Formula & Functional & Result \\
\hline
Ta (100)/HfSe2 monolayer junction & r²SCAN+rVV10 & work of adhesion W_adh for rigid separation 2.194 J m⁻²; interface distance d 1.811 Å; contact work function 3.982 eV; sheet-induced vacuum level shift 1.039 eV \\
Pd (110)/WSSe monolayer (S side down) junction & r²SCAN+rVV10 & work of adhesion W_adh for rigid separation 1.540 J m⁻²; interface distance d 2.158 Å; contact work function 4.815 eV \\